DFT results

compound & symmetry & case & functional & calculated band gap [eV] \\
\hline
orthorhombic Ni$_{2}$InGa & Pmm2 & no spin & DFT-r2SCAN & 0.0 \\